Calculated properties

Crystal	Symmetry	Method	Result
orthorhombic LuTaB4 (lutetium tantalum boride)	#71	r²SCAN	EFG tensor eigenvalue Vzz for Lu 9.28 ×10²¹ V/m²; Lu-site field-gradient asymmetry parameter 0.04; magnitude of the Lu quadrupole coupling constant 783 MHz; highest Lu NQR frequency 168 MHz; EFG tensor eigenvalue Vzz for Ta 11.1 ×10²¹ V/m²; Ta-site field-gradient asymmetry parameter 0.26
rhombohedral Cs2RbPu3F12 (cesium rubidium plutonium fluoride)	#166	r2SCAN+U	EFG tensor eigenvalue Vzz for Cs 0.11 ×10²¹ V/m²; Cs-site field-gradient asymmetry parameter 0.00; magnitude of the Cs quadrupole coupling constant 0.0092 MHz; highest Cs NQR frequency 0.002 MHz; EFG tensor eigenvalue Vzz for Rb 4.95 ×10²¹ V/m²; Rb-site field-gradient asymmetry parameter 0.00
rhombohedral RaTi(BO3)2	#166	r²SCAN	EFG tensor eigenvalue Vzz for B 2.69 ×10²¹ V/m²; B-site field-gradient asymmetry parameter 0.00; magnitude of the B quadrupole coupling constant 2.64 MHz; highest B NQR frequency 1.32 MHz; EFG tensor eigenvalue Vzz for O -6.04 ×10²¹ V/m²; O-site field-gradient asymmetry parameter 0.92
monoclinic PtSb (platinum antimonide)	#11	r²SCAN	EFG tensor eigenvalue Vzz for Sb -6.73 ×10²¹ V/m²; Sb-site field-gradient asymmetry parameter 0.52; magnitude of the Sb quadrupole coupling constant 88.4 MHz; highest Sb NQR frequency 25.3 MHz
rhombohedral AlAsO3	#148	r2SCAN+rVV10	EFG tensor eigenvalue Vzz for Al 0.32 ×10²¹ V/m²; Al-site field-gradient asymmetry parameter 0.00; magnitude of the Al quadrupole coupling constant 1.12 MHz; highest Al NQR frequency 0.336 MHz; EFG tensor eigenvalue Vzz for As -27.9 ×10²¹ V/m²; As-site field-gradient asymmetry parameter 0.00
monoclinic Fe-Ni-In compound Fe2Ni8In	#12	r²SCAN	EFG tensor eigenvalue Vzz for Fe -0.41 ×10²¹ V/m²; Fe-site field-gradient asymmetry parameter 0.11; EFG tensor eigenvalue Vzz for In -2.28 ×10²¹ V/m²; In-site field-gradient asymmetry parameter 0.86; magnitude of the In quadrupole coupling constant 42.6 MHz; highest In NQR frequency 6.65 MHz
hexagonal Li2TaNbSe4 (lithium tantalum niobium selenide)	#187	r²SCAN	EFG tensor eigenvalue Vzz for Li -0.046 ×10²¹ V/m²; Li-site field-gradient asymmetry parameter 0.00; magnitude of the Li quadrupole coupling constant 0.044 MHz; highest Li NQR frequency 0.022 MHz; EFG tensor eigenvalue Vzz for Ta -7.98 ×10²¹ V/m²; Ta-site field-gradient asymmetry parameter 0.00
rhombohedral Y-Ni-Ru-Ga compound YNiRu2Ga4	#166	r²SCAN	EFG tensor eigenvalue Vzz for Ru 0.37 ×10²¹ V/m²; Ru-site field-gradient asymmetry parameter 0.00; magnitude of the Ru quadrupole coupling constant 4.10 MHz; highest Ru NQR frequency 1.23 MHz
triclinic C15H14CoN2O4	#2	r2SCAN+rVV10	EFG tensor eigenvalue Vzz for Co -16.1 ×10²¹ V/m²; Co-site field-gradient asymmetry parameter 0.14; magnitude of the Co quadrupole coupling constant 164 MHz; highest Co NQR frequency 35.1 MHz
cubic Mo3Ru2N (molybdenum ruthenium nitride)	#213	r²SCAN	EFG tensor eigenvalue Vzz for Mo 4.92 ×10²¹ V/m²; Mo-site field-gradient asymmetry parameter 0.44; magnitude of the Mo quadrupole coupling constant 2.61 MHz; highest Mo NQR frequency 0.757 MHz; EFG tensor eigenvalue Vzz for Ru -0.92 ×10²¹ V/m²; Ru-site field-gradient asymmetry parameter 0.00
Sc3In2Se6	C2/m	r2SCAN+rVV10	EFG tensor eigenvalue Vzz for In -2.16 ×10²¹ V/m²; In-site field-gradient asymmetry parameter 0.08; magnitude of the In quadrupole coupling constant 40.3 MHz; highest In NQR frequency 6.72 MHz
orthorhombic Sr-Pt-Al compound SrPtAl	#57	r²SCAN	EFG tensor eigenvalue Vzz for Sr -6.68 ×10²¹ V/m²; Sr-site field-gradient asymmetry parameter 0.59; magnitude of the Sr quadrupole coupling constant 49.2 MHz; highest Sr NQR frequency 7.97 MHz; EFG tensor eigenvalue Vzz for Al -2.11 ×10²¹ V/m²; Al-site field-gradient asymmetry parameter 0.35
hexagonal Ca-Co-In-Sn compound Ca3CoIn3Sn2	#189	r²SCAN	EFG tensor eigenvalue Vzz for Ca 0.88 ×10²¹ V/m²; Ca-site field-gradient asymmetry parameter 0.43; magnitude of the Ca quadrupole coupling constant 0.864 MHz; highest Ca NQR frequency 0.182 MHz; EFG tensor eigenvalue Vzz for Co 5.88 ×10²¹ V/m²; Co-site field-gradient asymmetry parameter 0.02
triclinic Cu3CoF8 (copper cobalt fluoride)	#1	r2SCAN+U	EFG tensor eigenvalue Vzz for Co 8.89 ×10²¹ V/m²; Co-site field-gradient asymmetry parameter 0.30; magnitude of the Co quadrupole coupling constant 90.3 MHz; highest Co NQR frequency 19.2 MHz
rhombohedral ordered Hg0.5Cd0.5Cl	#166	r2SCAN+rVV10	EFG tensor eigenvalue Vzz for Cd 1.08 ×10²¹ V/m²; Cd-site field-gradient asymmetry parameter 0.00; EFG tensor eigenvalue Vzz for Cl -1.70 ×10²¹ V/m²; Cl-site field-gradient asymmetry parameter 0.00; magnitude of the Cl quadrupole coupling constant 3.36 MHz; highest Cl NQR frequency 1.68 MHz
MgHf2Rh4Zn	R-3m	r²SCAN	EFG tensor eigenvalue Vzz for Mg 0.03 ×10²¹ V/m²; EFG tensor eigenvalue Vzz for Hf 0.26 ×10²¹ V/m²; Hf-site field-gradient asymmetry parameter 0.00; magnitude of the Hf quadrupole coupling constant 20.9 MHz; highest Hf NQR frequency 4.47 MHz; EFG tensor eigenvalue Vzz for Zn -0.04 ×10²¹ V/m²
PdIn5S8	F-43m	r²SCAN	EFG tensor eigenvalue Vzz for Pd 0.00 ×10²¹ V/m²
cubic Cu-Au-Be compound CuAuBe4	#216	r²SCAN	EFG tensor eigenvalue Vzz for Cu 0.00 ×10²¹ V/m²; EFG tensor eigenvalue Vzz for Au 0.00 ×10²¹ V/m²; EFG tensor eigenvalue Vzz for Be -0.37 ×10²¹ V/m²; Be-site field-gradient asymmetry parameter 0.00; magnitude of the Be quadrupole coupling constant 0.479 MHz; highest Be NQR frequency 0.240 MHz
CeU4CN4	R-3m	r²SCAN	EFG tensor eigenvalue Vzz for C -0.56 ×10²¹ V/m²; C-site field-gradient asymmetry parameter 0.00
tetragonal Hf-Nb-Ir compound Hf4NbIr3	#139	r²SCAN	EFG tensor eigenvalue Vzz for Nb 2.00 ×10²¹ V/m²; Nb-site field-gradient asymmetry parameter 0.00
monoclinic CsSbTe2	#14	r2SCAN+rVV10	EFG tensor eigenvalue Vzz for Cs 2.99 ×10²¹ V/m²; Cs-site field-gradient asymmetry parameter 0.43; magnitude of the Cs quadrupole coupling constant 0.248 MHz; highest Cs NQR frequency 0.052 MHz; EFG tensor eigenvalue Vzz for Sb -16.2 ×10²¹ V/m²; Sb-site field-gradient asymmetry parameter 0.77
monoclinic VP4O12	#4	r2SCAN+U	EFG tensor eigenvalue Vzz for V 4.20 ×10²¹ V/m²; V-site field-gradient asymmetry parameter 0.32; magnitude of the V quadrupole coupling constant 5.28 MHz; highest V NQR frequency 1.12 MHz
tetragonal Sc4SnSe3 (scandium tin selenide)	#139	r²SCAN	EFG tensor eigenvalue Vzz for Sn -0.91 ×10²¹ V/m²; Sn-site field-gradient asymmetry parameter 0.00
rhombohedral Na3Sc3CrO8 (sodium scandium chromium oxide)	#166	r2SCAN+U	EFG tensor eigenvalue Vzz for Na -1.10 ×10²¹ V/m²; Na-site field-gradient asymmetry parameter 0.07; magnitude of the Na quadrupole coupling constant 2.76 MHz; highest Na NQR frequency 1.38 MHz; EFG tensor eigenvalue Vzz for Sc 3.95 ×10²¹ V/m²; Sc-site field-gradient asymmetry parameter 0.01